First-principles data

crystal & space group & system & functional & remark & result & experiment \\
\hline
CsP$_3$O$_8$ & #147 & - & r2SCAN & - & calculated E$_{gap}$ 5.99 eV & - \\
TiVO$_4$ & #38 & - & r2SCAN+U & the magnetic order is undecided & largest atomic magnetic moment 0.79 μB; μ$_{0M}$ 0.19 T; energy of the lowest non-ferromagnetic order relative to the ferromagnetic state 1 meV per magnetic atom & - \\
Ca$_3$Ag$_2$ & #71 & - & r2SCAN & - & light transmittance τ$_v$ of a 10 nm layer 53 %; width of the hyperbolic region 0.00 eV; interband ε$_2$ averaged over 800–2500 nm 25 & - \\
DyP$_5$ & #11 & - & r2SCAN & 4f levels left out & E$_{hull}$ 0.0 meV/atom; density ρ 4.32 g/cm3 & - \\
HfZrSnSe$_5$Te & #8 & - & v2-sregTM & doubtful: the gap is so narrow that the bands may be crossed or inverted & calculated E$_{gap}$ 0.13 eV & - \\
Sb$_2$SSe$_2$ & - & freestanding sheet, two layers, parallel, Se over Se & HSE03 & - & calculated minimum direct energy gap 0.829 eV & - \\
BaAg$_4$In$_6$ & #187 & - & r2SCAN & - & average Bader charge of Ba 1.27 e; average Bader charge of Ag -0.49 e; average Bader charge of In 0.12 e & - \\
Ni$_5$Pt$_2$Cu & #139 & - & r2SCAN & - & ρλ along the worst axis 8.89 ×10⁻¹⁶ Ω m²; transport spin polarization 39 % & - \\
V$_2$MoSe$_2$S$_4$ & #156 & - & r2SCAN+rVV10 & - & density of states at the Fermi level 0.19 per eV per atom & - \\
LN-type zinc tin trioxide & - & Na dopant on a Sn site (NaSn), 12.5% Na & LDA & - & calculated maximum bandgap in the neighbourhood of the Fermi energy 1.400 eV; calculated occupied-unoccupied gap 0.000 eV & undoped ZnSnO3 (R3c): band gap 3.4 eV \\
junction between Al$_x$Ga$_{1-x}$N (x = 0.0625) and AlN on AlN(0001) & - & - & HSE06 + spin-orbit coupling & this method failed a lab check: barrier for holes & valence band offset (Al$_{0.0625}$Ga$_{0.9375}$N relative to AlN) 0.838 eV & - \\
holmium orthotantalate & #15 & Ho-on-Ta antisite (HoTa), in the growth that favours it most & r2SCAN with HSE06 band edges & further charges may be stable & ΔH$_f$ (E$_F$ = E$_{VBM}$ + E$_g$/2) 0.18 eV & - \\
Ni$_4$PdAlP & #123 & (101) slab, Ni termination above Ni and AlP & r2SCAN & - & E$_{vac}$ − E$_F$ 4.44 eV & - \\
Sr$_2$PtSi$_3$ & #191 & - & r2SCAN & - & heat of formation -0.82 eV atom⁻¹ & - \\
C$_8$H$_{16}$N$_2$O$_8$S$_2$ & #14 & - & r2SCAN+rVV10 & - & heat of formation -0.59 eV atom⁻¹ & - \\
ZrTeSe & P1 & P1 order with 58% unlike pairs & HSE06 & - & D(E) averaged from about 0.4 eV below to about 0.4 eV above E$_F$ 0.187 states/eV per atom & - \\
MgInCrS$_4$ & #74 & - & r2SCAN & - & electron DOS effective mass 1.5 m_e; N$_c$ at 300 K 4.8e+19 per cm³; energy separation to the next conduction band of the same spin 0.00 eV; hole effective mass 1.2 m_e; hole density-of-states effective mass 1.8 m_e; effective valence band density of states (300 K) 5.9e+19 per cm³ & - \\
Ni$_3$Sn$_2$As$_2$ & #166 & - & r2SCAN & - & bare plasma frequency ω$_{pl}$ 3.97 eV; rms Fermi velocity ⟨v_F²⟩^(1/2) 3.93 ×10⁵ m/s; ρ$_{0λ}$ product 13.5 ×10⁻¹⁶ Ω m²; ω$_p$,min 3.90 eV; max. plasma freq. 4.09 eV; product of resistivity and electron mean free path along the most favourable axis 13.5 ×10⁻¹⁶ Ω m² & - \\
CaMg$_5$Sb$_4$ & #164 & - & HSE06 & - & calculated E$_{gap}$ 0.82 eV & - \\
BaCu6As2 & P4/mmm & - & r2SCAN & - & interband ε$_2$ at 0.5 eV 10; interband ε$_2$ at 0.75 eV 10; interband ε$_2$ at 1 eV 21; interband ε$_2$ at 1.25 eV 20; interband ε$_2$ at 1.5 eV 16; interband ε$_2$ at 2 eV 13 & - \\
Al2ZnN & Cmcm & - & r2SCAN & - & volume 11.9 Å^3/atom & - \\
ScInCS & #10 & +1.5% uniaxial strain along [001] & LAK & - & D(E) averaged from about 0.2 eV below to about 0.2 eV above E$_F$ 0.092 states/eV per atom & - \\
Ca$_2$NpO$_5$ & #63 & - & r2SCAN & - & volume 16.5 Å^3/atom & - \\
La$_2$MnCuN & #123 & - & r2SCAN & - & EFG tensor eigenvalue V$_{zz}$ for N -0.20 ×10²¹ V/m²; asymmetry parameter η of the N EFG tensor 0.00; magnitude of e²qQ/h at the N site 0.101 MHz; highest ν$_{NQR}$(N) 0.075 MHz & - \\
MoP (0001) contact to AlWO$_4$ (20-1) & - & - & r2SCAN+rVV10 with HSE06 band edges & this method failed a lab check: a barrier's change between two metals on one substrate & n-type barrier height 0.326 eV; p-type barrier height 2.00 eV & - \\
CsRb$_5$Cl$_6$ & #12 & - & HSE06 & - & calculated E$_{gap}$ 6.32 eV & - \\
SnO$_2$ (100) on a SrO$_2$ (001) substrate & - & - & r2SCAN+rVV10 with HSE06 band edges & - & valence band offset (SnO$_2$ relative to SrO$_2$) -2.39 eV; conduction band offset (SnO$_2$ relative to SrO$_2$) -4.24 eV & - \\
aluminum orthovanadate & #63 & (110) slab, 9.1 Å film & r2SCAN & - & VBM depth below vacuum 8.07 eV & - \\
melt-quenched amorphous Te$_{40}$Si$_{36}$As$_{24}$ & - & - & r2SCAN with HSE06's shift & a learned potential made the glass; this method failed a lab check: Tauc gap, between like materials & calculated E$_g$ (Tauc) 1.067 eV & - \\
CsSbTeO$_6$ & #74 & - & HSE06 & - & calculated E$_{gap}$ 2.62 eV & - \\
Co7Ni9 & Pm-3m & - & r2SCAN & - & real part of the dielectric constant at a wavelength of 633 nm -5.8; imaginary part of the dielectric function at 633 nm 16 & - \\
Li$_2$VO$_2$(PO$_4$) & #33 & - & r2SCAN & - & Pugh's ductility index (B/G) 1.55; longitudinal speed of sound 6.39 km s⁻¹; transverse elastic wave velocity v$_t$ 3.77 km s⁻¹; mean sound speed 4.17 km s⁻¹; T$_{Debye}$ 574 K; lower limit of lattice thermal conductivity 1.7 W/mK & - \\